DFT results

r2SCAN meta-GGA predicts that Ca₂ZnO₃ [Cmc2₁] has a cell volume V (Z = 4) of 352.1 Å³.